SnYOSe2 [P4/nmm, tetragonal] was studied in r2SCAN+rVV10, where its layer strain upon isolation from the bulk equals -0.2 %, its interlayer spacing in the crystal equals 14.91 Å and its shortest interatomic distance between layers equals 3.76 Å. ZnSb2Te [R3m, rhombohedral] was studied in r2SCAN+rVV10, where its layer strain upon isolation from the bulk equals -0.5 %, its interlayer spacing in the crystal equals 7.99 Å and its shortest interatomic distance between layers equals 3.76 Å. AlRhCl6 [C2] was studied in r2SCAN+rVV10, where its layer strain upon isolation from the bulk equals 0.0 %, its interlayer spacing in the crystal equals 5.75 Å and its shortest interatomic distance between layers equals 3.61 Å.